- Pd2 Sr1 Zn2 [I4/mmm]: GGA-PBEsol cell volume V (10 atoms) 194.3 Å³
- CdHg5SeS5 [Pm]: Stillinger-Weber (force field) volume of the conventional unit cell 306.4 Å³, number of atoms in the cell 12, volume per atom 25.53 Å³
- Fe1 In2 Ru1 Sc2 [Amm2]: r²SCAN+rVV10 cell volume 209.9 Å³, number of atoms in the cell 12
- D022 NbAl3 [I4/mmm]: OFR2 unit-cell volume (8 atoms) 125.3 Å³
- S1 Se1 Te2 Zr2 [P3m1]: PBE+D3(BJ) cell volume 156.9 Å³, number of formula units Z 1
- Al4 As3 B1 N2 [I-4m2]: HSE06 unit-cell volume (Z = 2) 304.8 Å³, volume per atom 15.24 Å³
- K1 Li2 O4 Ta1 [Ama2]: r²SCAN volume of the conventional unit cell 450.9 Å³, number of atoms in the cell 32
- B3 BeTe: r²SCAN unit-cell volume 181.6 Å³, number of atoms in the cell 8, volume per atom 22.70 Å³
- CaSnS3 [C2/c]: r²SCAN+rVV10 volume of the conventional unit cell (Z = 8) 1020 Å³
- Ag1 Co6 Cu1 [C2/m]: SevenNet-0 (machine-learned potential) cell volume V 190.3 Å³, number of formula units Z 2
- Os1 Se2 [Pnnm]: GGA-PBEsol unit cell volume (Z = 2) 109.6 Å³
- η-AuSn4 [Ccce]: revTPSS cell volume V (20 atoms) 495.0 Å³
- Ba1 Cu1 Ge1 Sr1 [R3m]: HSE06 unit cell volume (hexagonal axes) 440.2 Å³, number of atoms in the cell 12
- B2 Ga2 N3 Sb1 [R3m]: GGA-PBEsol unit cell volume (hexagonal axes) 279.1 Å³, number of formula units Z 3, volume per atom 11.63 Å³
- PbGe2Si3C6 [P31m]: GGA-PBE unit cell volume 147.4 Å³, number of formula units Z 1, volume per atom 12.29 Å³
- Al2 Co1 Ni2 Ta1 [Amm2]: MACE-MPA-0 (machine-learned potential) (remark: doubtful: it relaxed to a cell whose proportions differ from the given one's by over 8%) cell volume (12 atoms) 155.0 Å³, volume per atom 12.91 Å³
- Hg3 Se2 Te1 [C222]: GGA-PBEsol volume of the conventional unit cell 735.6 Å³, number of atoms in the cell 24
- Pt2 Ru1 [I4/mmm]: GGA-PBEsol volume of the unit cell 86.72 Å³, number of atoms in the cell 6, volume per atom 14.45 Å³
- Fe1 Ga1 Rb2 Se4 [Fddd]: r²SCAN+rVV10 unit cell volume 1944 Å³, number of atoms in the cell 64
- Au1 Pd1 [Imma]: GGA-PBEsol conventional cell volume (Z = 8) 251.4 Å³
- Cr2 Cu1 O7 [Cmcm]: r²SCAN+U unit-cell volume 625.2 Å³, number of atoms in the cell 40, volume per atom 15.63 Å³
- C5 Si4 Sn1 [Imm2]: PET-MAD-S 1.6 (machine-learned potential) unit cell volume 227.5 Å³, number of formula units Z 2
- BaDyIO6 [P312]: r²SCAN cell volume 151.7 Å³, number of atoms in the cell 9
- La1 O4 Rb2 Y1 [P2/m]: r²SCAN unit cell volume 147.3 Å³, number of formula units Z 1